Calculated properties

- hexagonal AuSmSn [#186]: r2SCAN electronic density of states N(EF) with SO coupling 0.14 per eV per atom
- tetragonal Hf₅MnRu₄ [#123]: r2SCAN electronic density of states N(EF) with SO coupling 0.32 per eV per atom, binding energy per atom relative to free atoms (SOC included) 6.48 eV atom⁻¹
- tetragonal CuGe₂Hf [#129]: r2SCAN electronic density of states N(EF) with SO coupling 0.36 per eV per atom
- orthorhombic Au₂Ge [#60]: r2SCAN electronic density of states N(EF) with SO coupling 0.33 per eV per atom
- tetragonal Hf₂Ir₉Sc [#123]: r2SCAN electronic density of states N(EF) with SO coupling 0.85 per eV per atom, binding energy per atom relative to free atoms (SOC included) 6.90 eV atom⁻¹
- Y4Rh7Sb6 [Im-3m]: r2SCAN electronic density of states N(EF) with SO coupling 0.47 per eV per atom
- TiRhIr2 [P4/mmm]: r2SCAN electronic density of states N(EF) with SO coupling 0.68 per eV per atom, binding energy per atom relative to free atoms (SOC included) 6.42 eV atom⁻¹
- tetragonal AuSb₂U [#129]: r2SCAN electronic density of states N(EF) with SO coupling 0.50 per eV per atom
- cubic InIrRhSc [#216]: r2SCAN electronic density of states N(EF) with SO coupling 0.20 per eV per atom
- orthorhombic Se₄Sn₂Sr [#63]: r²SCAN+rVV10 electronic density of states N(EF) with SO coupling 0.23 per eV per atom
- orthorhombic ScSn₂ [#63]: r2SCAN electronic density of states N(EF) with SO coupling 0.42 per eV per atom
- tetragonal EuPt₂Si₂ [#129]: r2SCAN electronic density of states N(EF) with SO coupling 0.96 per eV per atom
- Ba6Au5Ge [Cmmm]: r2SCAN electronic density of states N(EF) with SO coupling 0.73 per eV per atom
- orthorhombic PdPt₄W [#47]: r2SCAN electronic density of states N(EF) with SO coupling 0.72 per eV per atom
- Y3Hf3CoTe2 [P-62m]: r2SCAN electronic density of states N(EF) with SO coupling 0.79 per eV per atom
- NiAuTe2 [R-3m]: r²SCAN+rVV10 electronic density of states N(EF) with SO coupling 0.23 per eV per atom
- tetragonal AlAuPt₂ [#123]: r2SCAN electronic density of states N(EF) with SO coupling 0.16 per eV per atom
- monoclinic Ca₂Ge₂Pt₃ [#12]: r2SCAN electronic density of states N(EF) with SO coupling 0.39 per eV per atom
- tetragonal TiW₂ [#139]: r2SCAN electronic density of states N(EF) with SO coupling 0.85 per eV per atom, binding energy per atom relative to free atoms (SOC included) 6.63 eV atom⁻¹
- hexagonal Se₈TaV₃ [#187]: r²SCAN+rVV10 electronic density of states N(EF) with SO coupling 0.14 per eV per atom
- monoclinic CrHfSe₄ [#12]: r²SCAN+rVV10 electronic density of states N(EF) with SO coupling 0.43 per eV per atom
- rhombohedral CaIn₄Se₈Sn [#160]: r²SCAN+rVV10 electronic density of states N(EF) with SO coupling 0.27 per eV per atom
- monoclinic Ga₄In₂Sn₃ [#12]: r2SCAN electronic density of states N(EF) with SO coupling 0.43 per eV per atom
- cubic Au₃HfTe₄ [#215]: r²SCAN+rVV10 electronic density of states N(EF) with SO coupling 0.43 per eV per atom
- hexagonal AuCa₂P₂Pd [#187]: r2SCAN electronic density of states N(EF) with SO coupling 0.18 per eV per atom
- Tl2CaOsO6 [C2/m]: r2SCAN electronic density of states N(EF) with SO coupling 0.016 per eV per atom
- rhombohedral O₁₂Os₃Tl₂U [#166]: r2SCAN electronic density of states N(EF) with SO coupling 0.29 per eV per atom
- monoclinic BiGa [#11]: r²SCAN+rVV10 electronic density of states N(EF) with SO coupling 0.41 per eV per atom
- hexagonal AsC₂Hf₄Te [#187]: r2SCAN electronic density of states N(EF) with SO coupling 0.29 per eV per atom
- triclinic AgAl₂Au₂ [#2]: r2SCAN electronic density of states N(EF) with SO coupling 0.22 per eV per atom
- Ba2Pt6InGa [R-3m]: r2SCAN electronic density of states N(EF) with SO coupling 0.17 per eV per atom
- tetragonal AlPt₉Ti₂ [#123]: r2SCAN electronic density of states N(EF) with SO coupling 0.36 per eV per atom, binding energy per atom relative to free atoms (SOC included) 5.79 eV atom⁻¹